Simulation summary

Task: estimate the r²SCAN result for Zn₉Cu₂Ca₃ [Immm].
Answer: spectral width of the indefinite-permittivity range 0.00 eV and interband ε2 averaged over 800–2500 nm 50

Task: estimate the r²SCAN result for PtFeV₂N [P4/mmm].
Answer: spectral width of the indefinite-permittivity range 0.00 eV and interband ε2 averaged over 800–2500 nm 45

Q: What does r²SCAN give for Rh₂Mg₂La [I4/mmm]?
A: The spectral width of the indefinite-permittivity range is 0.00 eV and the interband ε2 averaged over 800–2500 nm is 30.

Q: What does r²SCAN give for Sc₈CP₃S₄ [R3̄m]?
A: The spectral width of the indefinite-permittivity range is 0.00 eV and the interband ε2 averaged over 800–2500 nm is 2.9.

Q: What does r²SCAN give for La2PtGa [P21/m]?
A: The spectral width of the indefinite-permittivity range is 0.00 eV and the interband ε2 averaged over 800–2500 nm is 41.

Task: estimate the r²SCAN result for Sr2Pt4AgGe3 [P-4m2].
Answer: spectral width of the indefinite-permittivity range 0.00 eV and interband ε2 averaged over 800–2500 nm 30

Q: What does r²SCAN give for Sn₂In₃Ba [C2/m]?
A: The spectral width of the indefinite-permittivity range is 0.00 eV and the interband ε2 averaged over 800–2500 nm is 38.

Q: What does r²SCAN give for Al₃PtCa [Pnma]?
A: The spectral width of the indefinite-permittivity range is 0.00 eV and the interband ε2 averaged over 800–2500 nm is 38.